First-principles data

## CaAl2Te4 (Cccm)
PET-OMAD-S (machine-learned potential) results
formation energy: -0.76 eV per atom

## orthorhombic Cd4SeTe3 (Pmm2, #25), p-type conduction
HSE06 + spin-orbit coupling results
(PF/τ)_max (300 K, abs(S) ≥ 100 μV/K): 5.9 ×10¹⁰ W/(m K² s)

## PuCm6O12 (R-3)
r2SCAN+U results
N(EF) including spin-orbit coupling: 0.41 per eV per atom

## monoclinic C7H14AgF3O3S4Si (P21, #4), (10-1) slab, outermost layer F, subsurface 2 H (out of H4F), half a layer of H2C4O2, O, H2F (out of H4F), SF, S, C and 2 H
r2SCAN+rVV10 results
surface energy: 0.15 J/m2